First-principles data

According to r2SCAN + spin-orbit coupling, Ca<sub>3</sub>P<sub>2</sub> [Ia-3, No. 206] has a valence spin splitting of 0.00 meV, a valence spin splitting coefficient α of 0.00 eV Å, a conduction spin splitting of 0.00 meV and a conduction spin splitting coefficient α of 0.00 eV Å.
At the r²SCAN level, YGe [Pnma, No. 62] shows an interband ε2 (0.5 eV) of 12, an interband ε2 (0.75 eV) of 22, an interband ε2 (1 eV) of 26, an interband ε2 (1.25 eV) of 14, an interband ε2 (1.5 eV) of 11 and an interband ε2 (2 eV) of 13.